Calculated properties

Q: What does r²SCAN with HSE06 band edges give for the point defect H_{i} in wurtzite aluminium nitride (P63mc, no. 186) (in the growth regime where the defect forms most readily)?
A: The formation energy in the +1 charge state with the Fermi level at the valence band maximum is -0.18 eV, the formation energy in the 0 charge state with the Fermi level at the valence band maximum is 3.68 eV and the formation energy in the -1 charge state with the Fermi level at the valence band maximum is 6.21 eV.

Task: estimate the r²SCAN with HSE06 band edges result for the point defect V_{Mg} in Mg3Nb2O8 (Cmce, no. 64) (Wyckoff site 8e at 0.25, 0.13, 0.25, growth conditions giving the lowest defect formation energy).
Answer: formation energy in the +1 charge state with the Fermi level at the valence band maximum 2.99 eV, formation energy in the -1 charge state with the Fermi level at the valence band maximum 6.14 eV and formation energy in the -2 charge state with the Fermi level at the valence band maximum 7.82 eV